DFT results

Compound	Symmetry	Method	Remark	Total energy with respect to the Amm2-ordered phase [meV/atom]
orthorhombic HfZr2Pt2NiAl3	#46	SevenNet-l3i5 (machine-learned potential)	doubtful: the cells may differ in a second way, such as a distortion that only some of them made, so their differences needn't come from the stated change	-5.914